Calculated properties

At the HSE06 level, Ti3VCrN5 [R3m] (remark: doubtful) shows a cell volume V (hexagonal axes, Z = 3) of 276.1 Å³. At the r²SCAN+D3(BJ) level, InAl2P3 [P3m1] shows a cell volume V of 131.1 Å³, a number of atoms in the cell of 6 and a volume per atom of 21.84 Å³. At the WC level, SrLa2TiO6 [R-3] shows a cell volume V (hexagonal axes) of 434.8 Å³ and a number of atoms in the cell of 30. According to PBEsol, Cr5W4 [P-3m1] has a cell volume V (Z = 1) of 119.2 Å³ and a volume per atom of 13.24 Å³.